{"compound": "Ge₂HfNi₂Si₂Zr₃", "space_group": "#8", "method": "SevenNet-l3i5 (machine-learned potential)", "cell volume V [Å³]": 329.3, "number of formula units Z": 2}
{"compound": "Ca2AlTaO6", "space_group": "P21/c", "method": "DFT-r2SCAN", "unit cell volume (Z = 2) [Å³]": 221.2}
{"compound": "CsRbS", "space_group": "F-43m", "method": "MS1", "cell volume (Z = 4) [Å³]": 521.6, "volume per atom [Å³]": 43.46}
{"compound": "GaPdSc", "space_group": "#62", "method": "DFT-r2SCAN", "volume of the unit cell (12 atoms) [Å³]": 206.9, "volume per atom [Å³]": 17.24}
{"compound": "zincite (zinc oxide)", "method": "B1WC", "cell volume V [Å³]": 46.79, "number of atoms in the cell": 4}
{"compound": "F₆K₃Rh", "space_group": "#225", "method": "DFT-r2SCAN", "cell volume V (Z = 4) [Å³]": 687.6}
{"compound": "BeAl2O4", "space_group": "Pnma", "method": "r2SCANh", "conventional cell volume (Z = 4) [Å³]": 225.7}
{"compound": "cubic cobalt diselenide", "space_group": "#205", "method": "rev-vdW-DF2", "conventional cell volume (12 atoms) [Å³]": 195.5}
{"compound": "Sb₂SnTe₄", "space_group": "#166", "method": "rVV10", "unit cell volume (hexagonal axes, 21 atoms) [Å³]": 719.9}
{"compound": "CsNO₃ (cesium nitrate)", "space_group": "#160", "method": "r2SCAN+rVV10", "cell volume V (hexagonal axes, Z = 3) [Å³]": 267.6, "volume per atom [Å³]": 17.84}
{"compound": "Mg₄Se₂Te₃Zn", "space_group": "#8", "method": "DFT-r2SCAN", "unit cell volume [Å³]": 592.2, "number of formula units Z": 2}
{"compound": "As₂Ga₂In₃P₃", "space_group": "#8", "method": "DFT-PBE", "volume of the unit cell [Å³]": 505.6, "number of formula units Z": 2}
{"compound": "CoNa₂NiO₄", "space_group": "#164", "method": "DFT-PBE", "unit cell volume [Å³]": 79.57, "number of atoms in the cell": 8}
{"compound": "Ba₄GeN₈Si₃", "space_group": "#81", "method": "DFT-HSE06", "cell volume [Å³]": 234.2, "number of formula units Z": 1}
{"compound": "BaF₆FeLi", "space_group": "#163", "method": "PBE+U", "unit cell volume (Z = 2) [Å³]": 275.8}
{"compound": "Ga₂NP", "space_group": "#156", "method": "PET-MAD-S 1.6 (machine-learned potential)", "conventional cell volume (Z = 1) [Å³]": 62.34}
{"compound": "SeTe₂Zn₃", "space_group": "#21", "method": "PET-OMAD-S (machine-learned potential)", "volume of the conventional unit cell (12 atoms) [Å³]": 281.7}
{"compound": "Al₂Ga₈Gd₂Os₃", "space_group": "#127", "method": "PBE+U", "unit-cell volume [Å³]": 519.6, "number of atoms in the cell": 30}
{"compound": "Ni₄PdPt₂", "space_group": "#12", "method": "DFT-PBEsol", "unit-cell volume (Z = 2) [Å³]": 174.6}
{"compound": "CNb₂Zr", "space_group": "#194", "method": "DFT-PBE", "cell volume V (Z = 2) [Å³]": 131.3}
{"compound": "B₄Fe₃", "space_group": "#71", "method": "PET-OMat-S (machine-learned potential)", "conventional cell volume [Å³]": 106.9, "number of atoms in the cell": 14}
{"compound": "AlHf₂Ni₂", "space_group": "#127", "method": "DFT-r2SCAN", "unit cell volume [Å³]": 158.0, "number of formula units Z": 2}
{"compound": "RuTa₅", "space_group": "#65", "method": "DFT-PBEsol", "volume of the unit cell [Å³]": 202.2, "number of atoms in the cell": 12, "volume per atom [Å³]": 16.85}
{"compound": "spinel MgSe₄Y₂", "method": "r2SCAN+rVV10", "unit cell volume (56 atoms) [Å³]": 1556}
{"compound": "Rh₂Th", "space_group": "#194", "method": "PET-OMat-S (machine-learned potential)", "cell volume V [Å³]": 115.7, "number of formula units Z": 2}
{"compound": "AgAu₂Ca₂In₃Y", "space_group": "#38", "method": "DFT-r2SCAN", "unit cell volume (18 atoms) [Å³]": 420.4, "volume per atom [Å³]": 23.36}
{"compound": "CdGeLi₂S₃Te", "space_group": "#8", "method": "DFT-PBEsol", "cell volume [Å³]": 366.5, "number of formula units Z": 2}
{"compound": "C₆H₈I₄Hg₂N₂", "space_group": "#2", "method": "r2SCAN+D3(BJ)", "cell volume V (Z = 1) [Å³]": 389.6}
{"compound": "ordered Ga₀.₇₅Al₀.₂₅Sb", "space_group": "#160", "method": "MACE-MPA-0 (machine-learned potential)", "volume of the conventional unit cell (hexagonal axes) [Å³]": 716.0, "number of atoms in the cell": 24}
{"compound": "CaLaPtSi", "space_group": "#6", "method": "DFT-r2SCAN", "cell volume V (Z = 2) [Å³]": 200.6}
{"compound": "Al₂AsGaP₂", "space_group": "#156", "method": "DFT-PBE", "unit cell volume [Å³]": 130.5, "number of atoms in the cell": 6}
{"compound": "CoMo₁₁", "space_group": "#71", "method": "MACE-MPA-0 (machine-learned potential)", "conventional cell volume (Z = 2) [Å³]": 368.4, "volume per atom [Å³]": 15.35}